Mn2S3 (R-3c)
functional: DFT-PBEsol
magnetization M: 0.00 μB/atom

Ti6FeZn2 (P-62m, #189)
functional: DFT (r2SCAN)
magnetization M: 0.00 μB/atom